Computed values

- ZrPd4Pt4 (#8): r2SCAN average distance between Pt and its 12 nearest neighbours 2.802 Å, average distance between Pd and its 12 nearest neighbours 2.802 Å